Computed values

mBEEF predicts that LiAuCl2 [R-3m] (remark: doubtful) has a hole effective mass (harmonic mean over directions) of 3.117 m₀.
DFT (r2SCAN) gives NaLuGeO4 [Pnma] a Fröhlich polaron constant α of conduction electrons of 1.96, an electron polaron binding energy E_p of 127 meV, a conduction-band polaron mass of 0.61 m₀, a Frohlich coupling strength for holes of 6.95 and an effective LO phonon energy ħω_LO of 63 meV.
r2SCAN+U gives Cs2FeO4 [Pnma] a bulk elastic modulus of 26 GPa.
r2SCAN+rVV10 predicts that Cs2NaScP2 [Ibam] has an electric field gradient V_zz at Cs of -3.29 ×10²¹ V/m², an EFG asymmetry parameter η at the Cs site of 0.05, a Cs NQCC (absolute value) of 0.273 MHz, a position of the highest-frequency peak in the cesium NQR spectrum of 0.058 MHz, an electric field gradient V_zz at Na of 1.13 ×10²¹ V/m² and an EFG asymmetry parameter η at the Na site of 0.99.
r2SCAN+rVV10 gives Ba2MgBi2 [Cmc2_1] (at T = 600 K) a κ_ph ∥ a of 1.0 W/m-K, a κ_lat (b axis) of 0.55 W/m-K and a lattice thermal conductivity κ_l in the c direction of 0.67 W/m-K.
DFT (r2SCAN) predicts that Y3AgSiS7 [P6_3] has a hole effective mass in the ab plane of 0.89 m₀ and a m_h* (∥ c) of 3.3 m₀.
When Na2Pd3O4 (Immm) is measured, the density is 6.5 g/cm³ (orthorhombic, X-ray density, X-ray diffraction). DFT (r2SCAN) gives Na2Pd3O4 [Immm] a hull distance of 0.0 meV atom⁻¹, a cohesive energy of 3.86 eV atom⁻¹ and a mass density of 6.49 g cm⁻³.
r2SCAN with HSE06 band edges predicts that B on Si's site in SrCaSi [Pnma] (remark: further charges may be stable) has a no. of unpaired e⁻ (charge +2) of 1, a no. of unpaired e⁻ (charge 0) of 1 and a no. of unpaired e⁻ (charge -1) of 0.00.
Measurements on K2PdCl4 (P4/mmm) find a formation enthalpy of -1095 kJ/mol (298 K). MS-B86bl predicts that K2PdCl4 [P4/mmm] has an E_form of -1.37 eV atom⁻¹.
DFT (r2SCAN) predicts that Li2PdF5 [Cmcm] has a volume of 12.5 Å^3/atom.
hybrid DFT (HSE06) gives VIr2 [C2/m] a volume of 13.6 Å^3/atom.
DFT (r2SCAN) predicts that NaAcCd2O4 [I4/mmm] has an average Na Bader charge of 0.86 e, an average Cd Bader charge of 1.18 e, an average Ac Bader charge of 2.18 e and an average O Bader charge of -1.35 e.
DFT (r2SCAN) predicts that K4Cm2(CO3)3F4 [C2] has a spacing between the uppermost valence band and the next one of like spin of 0.38 eV.
PET-OMAD-S (machine-learned potential) predicts that Tl2Ga2AlSb5 [R3m] (remark: without LO-TO splitting) has a maximum zone-center phonon frequency (no LO-TO splitting) of 302 1/cm.
r2SCAN+rVV10 gives TiP2O6F2 [P-3m1] a density of states effective mass for electrons of 2.6 m₀, an effective density of states in the conduction band at 300 K of 1.1e+20 cm⁻³, a gap to the next-higher conduction band of 0.21 eV, a hole effective mass m_h* of 2.1 m₀, a m_dh* of 3.7 m₀ and a N_v at 300 K of 1.8e+20 cm⁻³.
DFT (r2SCAN) gives Ni3Pt4Ga2 [C2/m] a ρλ figure of merit along the worst transport axis of 14.7 ×10⁻¹⁶ Ω m² and a current spin polarization of 58 %.
HSE06 with spin–orbit coupling gives holes in Cs3PtH5 [P4/mbm] a thermopower S with 1e+18 carriers/cm³ at 900 K of 603 μV/K, a thermopower S with 1e+19 carriers/cm³ at 900 K of 406 μV/K and a thermopower S with 1e+20 carriers/cm³ at 900 K of 217 μV/K.
r2SCAN+rVV10 with HSE06 band edges gives P63/mmc WS2(0001) on Pmn21 Cu2HgSiSe4(110) a valence band discontinuity ΔE_v (positive if higher in WS2) of 0.00224 eV and a conduction band discontinuity ΔE_c (positive if higher in WS2) of 0.466 eV.
When AlSb (F-43m) is measured, a = 6.136 Å (sphalerite, 298 K). hybrid DFT (HSE06) predicts that AlSb [F-43m] has a length of lattice vector a of 6.171 Å.
hybrid DFT (HSE06) gives Mg2FeTaO6 [R3] a calculated minimum direct band gap of 4.16 eV and a calculated band gap including spin-orbit coupling of 3.98 eV.
DFT (r2SCAN) gives Pt2ZnGa [P4/mmm] a total DOS at the Fermi energy calculated with SOC of 0.21 per eV per atom.
r2SCAN with HSE06 band edges predicts that an O vacancy in BaHI3O9 [P2_1/c] (4e site (0.23, 0.63, 0.49)) (remark: further charges may be stable) has a zero-phonon transition energy for electron capture by the q = +1 defect of 3.07 eV, an E_rel (e⁻ capture at q = +1) of 0.85 eV, an average phonon energy ⟨ħω⟩ for electron trapping at a defect of charge +1 of 57 meV, a S (Huang–Rhys, lower bound) for e⁻ capture at q = +1 of 15.0, a classical electron capture barrier for charge state +1 of 1.44 eV and a peak emission energy E_em for electron capture at charge +1 (if radiative) of 2.21 eV.
r2SCAN shifted to the HSE06 gap predicts that Ag2MgGeO4 [I-4] has a n_∞ of 1.93, an electronic part of the relative permittivity (ε_el) of 3.73, a refractive index at a wavelength of 589 nm of 2.04, a birefringence Δn at long wavelengths of 0.024, an optical birefringence at 589 nm of 0.001 and a photon energy at which the direct absorption coefficient reaches 1 μm⁻¹ of 2.24 eV.
a dielectric-dependent hybrid with spin–orbit coupling predicts that CaSnO3/SrHfO3, (001) orientation, at the in-plane lattice constant of NdScO3 (remark: this method failed a lab check: barrier for electrons) has a conduction band discontinuity ΔE_c (positive if higher in SrHfO3) of 1.894 eV.